DFT results

crystal  symmetry  system  method  result
CdCl2-type CdBr2  -  -1.2% biaxial strain in the (0001) plane  PET-OMat-S+D3(BJ) (machine-learned potential)  ΔE vs. the undeformed cell 1.781 meV atom⁻¹; avg. in-plane stress (+ = tension) -0.816 GPa
orthorhombic ordered Zn0.5Hg0.5S0.5Se0.5  Pmm2  +1.5% biaxial strain in the (001) plane  revPBE  ΔE vs. the undeformed cell 1.840 meV atom⁻¹; avg. in-plane stress (+ = tension) 0.787 GPa
cubic Mg2Si  Fm-3m  -2.25% uniaxial strain along [110]  DFT-r2SCAN  ΔE vs. the undeformed cell 4.145 meV atom⁻¹; σ (uniaxial, tension positive) -2.818 GPa
zinc-blende ZnS  F-43m  -0.75% uniaxial strain along [111]  MACE-MPA-0 (machine-learned potential)  ΔE vs. the undeformed cell 0.411 meV atom⁻¹; σ (uniaxial, tension positive) -0.867 GPa
rhombohedral B2AsSb  R3m  +1.5% uniaxial strain along [0001], other dimensions held  MACE-MPA-0 (machine-learned potential)  ΔE vs. the undeformed cell 2.558 meV atom⁻¹; σ (uniaxial, tension positive) 3.337 GPa
hexagonal diamond Si  -  +2.4% uniaxial strain along [11-20]  rSCAN  ΔE vs. the undeformed cell 6.334 meV atom⁻¹; σ (uniaxial, tension positive) 4.170 GPa
ordered ReSe1.5S0.5  -  freestanding sheet, +0.75% biaxial strain in its plane  DFT-PBEsol  ΔE vs. the undeformed cell 1.542 meV atom⁻¹; mean in-plane 2D stress (positive = tensile) 1.259 N/m
ZrSiC2  P63mc  +3% biaxial strain in the (0001) plane  PET-OMat-S+D3(BJ) (machine-learned potential)  ΔE vs. the undeformed cell 21.34 meV atom⁻¹; avg. in-plane stress (+ = tension) 7.996 GPa
fluorite CeO2  -  +1.5% biaxial strain in the (001) plane, other dimensions held  DFT-r2SCAN  ΔE vs. the undeformed cell 7.470 meV atom⁻¹; avg. in-plane stress (+ = tension) 6.594 GPa
hexagonal ordered Si0.5Ge0.5  P-6m2  -1.2% biaxial strain in the (10-10) plane  SevenNet-l3i5 (machine-learned potential)  ΔE vs. the undeformed cell 2.710 meV atom⁻¹; avg. in-plane stress (+ = tension) -1.663 GPa
Cu2ZnSnSe4  I-42m  +0.8% biaxial strain in the (001) plane  SevenNet-0 (machine-learned potential)  ΔE vs. the undeformed cell 0.488 meV atom⁻¹; avg. in-plane stress (+ = tension) 0.401 GPa
ZnTe  -  -0.8% biaxial strain in the (001) plane  PBE+D3(BJ)  ΔE vs. the undeformed cell 0.729 meV atom⁻¹; avg. in-plane stress (+ = tension) -0.514 GPa
trigonal ordered Sc0.5Ga0.5N  P3m1  +3% biaxial strain in the (0001) plane, other dimensions held  DFT-PBE  ΔE vs. the undeformed cell 23.67 meV atom⁻¹; avg. in-plane stress (+ = tension) 9.122 GPa
cubic BeTe  F-43m  -1.6% biaxial strain in the (001) plane  GFN1-xTB (tight binding)  ΔE vs. the undeformed cell 5.349 meV atom⁻¹; avg. in-plane stress (+ = tension) -2.551 GPa
trigonal Al3PAs2  P3m1  +2% biaxial strain in the (10-10) plane, other dimensions held  GFN1-xTB (tight binding)  ΔE vs. the undeformed cell 8.142 meV atom⁻¹; avg. in-plane stress (+ = tension) 2.874 GPa